Computed values

Ba3As14 (R-3m, #166); r2SCAN+rVV10; M_tot per f.u. 0.00 μ_B
Sr4Ba3O7 (Immm, #71); r²SCAN; M_tot per f.u. 0.00 μ_B
Ru2TaTi (Fm-3m, #225); r²SCAN; M_tot per f.u. 0.00 μ_B
Ni2PdPt2Fe5 (P4/mmm, #123); PBEsol (remark: another spin order may be lower); M_tot per f.u. 16.07 μ_B
CuPdVP2 (P21/m, #11); r2SCAN+rVV10; M_tot per f.u. 0.00 μ_B
BiLi2O3 (C2, #5); r²SCAN; M_tot per f.u. 0.00 μ_B
Mo8AlCa7O32 (P1, #1); r2SCANh (remark: the magnetic order is undecided); M_tot per f.u. 1.00 μ_B
Sn3Rb2O7 (Pnma, #62); r²SCAN; M_tot per f.u. 0.00 μ_B